Task: estimate the r2SCAN+rVV10 and r2SCAN result for SrSn2O3 in Pcca.
Answer: wavenumber of the most intense infrared band 477 cm-1, intensity of the strongest infrared line 848 km/mol, sum of IR intensities 3651 km/mol and ω$_{LO}$,max 567 cm-1

Task: estimate the r2SCAN+rVV10 and HSE06 result for PuSO$_7$Te in P2$_1$/c, #14.
Answer: wavenumber of the most intense infrared band 1099 cm-1, intensity of the strongest infrared line 1313 km/mol, sum of IR intensities 9160 km/mol and ω$_{LO}$,max 1264 cm-1